Calculated properties

| Formula | Space group | Theory | Spin magnetisation [T] |
|---|---|---|---|
| La2Mg4CoPd | Amm2 | r2SCAN + SOC | 0.08 |
| TiVC2 | P63/mmc | r2SCAN + SOC | 0.20 |
| Co3Rh2Ir4 | C2/m | r2SCAN + SOC | 0.73 |
| FeNi2Pt8 | C2/m | r2SCAN + SOC | 0.59 |